Simulation summary

| formula | symmetry | case | theory | remark | result |
|---|---|---|---|---|---|
| Ba₂CuNRh | P4/mmm | - | r2SCAN+rVV10 | - | bulk modulus B0 64 GPa |
| N₃NbSr₂ | C2/c | p-type conduction | HSE06 with spin–orbit coupling | - | Seebeck coefficient α for a doping density of 1e+18/cm³ at room temperature 647 μV K⁻¹; Seebeck coefficient α for a doping density of 1e+19/cm³ at room temperature 450 μV K⁻¹; Seebeck coefficient α for a doping density of 1e+20/cm³ at room temperature 260 μV K⁻¹; Seebeck coefficient α for a doping density of 1e+21/cm³ at room temperature 102 μV K⁻¹ |
| IrSn2 | Cmce | - | r²SCAN | - | ωp 4.02 eV; square root of the mean-square Fermi velocity 6.64 ×10⁵ m/s; bulk resistivity × electron mean free path 22.3 ×10⁻¹⁶ Ω m²; lowest Drude plasma frequency 2.07 eV; Drude plasma energy (maximum over directions) 4.73 eV; figure of merit ρλ along the optimal transport axis 16.8 ×10⁻¹⁶ Ω m² |
| S₃SbTl₃ | R3m | p-type conduction | r2SCAN with spin–orbit coupling | The undoped crystal's own electrons and holes change the coefficient by 10 μV/K or more up to 10¹⁸ per cm³ at 900 K, and the second set's often at heavier doping and lower temperature too. Those values hang on the gap, and on giving electrons and holes the same relaxation time. r2SCAN usually makes a gap too narrow. HSE06 gives these bands a gap of 1.58 eV | Seebeck coefficient α for a doping density of 1e+18/cm³ at 900 K 742 μV K⁻¹; Seebeck coefficient α for a doping density of 1e+19/cm³ at 900 K 557 μV K⁻¹; Seebeck coefficient α for a doping density of 1e+20/cm³ at 900 K 362 μV K⁻¹; Seebeck coefficient α for a doping density of 1e+21/cm³ at 900 K 185 μV K⁻¹ |
| AlLaNiPd | P6₃mc | - | r²SCAN | - | nearest-neighbour Ni–Al distance 2.52 Å; nearest-neighbour Pd–Al distance 2.56 Å; nearest-neighbour La–Ni distance 2.98 Å |
| I₃TeTl | P2₁/c | temperature: 900, bands: hse06, carriers: holes, doping: 19 | strained cells' levels (r2SCAN, without spin-orbit coupling) | - | deformation potential constant for holes 1.5 eV |
| La2Pd2Bi | P4/mbm | - | LDA | - | DOS near EF (about ±0.4 eV) 0.630 states/eV per atom |
| amorphous Ge50Sn12Te38 | - | - | r2SCAN+rVV10 | a learned potential made the glass; this method failed its lab check; its conductivities tend to be low | kAF (T = 300 K) 0.183 W/m-K; thermal diffusivity at room temperature 0.134 mm²/s |